| Formula | Space group | Case | Functional | Number of unpaired electrons in the +1 charge state | Number of unpaired electrons in the 0 charge state | Number of unpaired electrons in the -1 charge state |
|---|---|---|---|---|---|---|
| Ba3MgO9Sb2 | P6_3/mmc | tungsten replacing antimony | r²SCAN with HSE06 band edges | 0.00 | 1 | 0.00 |